First-principles data

formula	space group	method	unscreened free-carrier plasma energy ħω_p [eV]	lowest principal unscreened plasma frequency [eV]	energy of the lowest plasmon mode [eV]	solar absorptance of an opaque sample [%]	luminous transmittance of a 10 nm thick film [%]	hyperbolic bandwidth [eV]
MnCo2Zn	P4/mmm	r2SCAN meta-GGA	3.40	1.87	14.00	43	20	0.00
Ca-Nb-Rh compound CaNb₂Rh₃	P4/mmm, #123	r2SCAN meta-GGA	3.57	1.94	10.94	42	26	0.00
TiCrGeC	P-3m1	r2SCAN meta-GGA	3.33	2.11	20.22	46	22	0.00
Zr₂Se₃ (zirconium selenide)	P-31c, #163	r2SCAN meta-GGA	2.62	1.08	18.85	61	60	0.19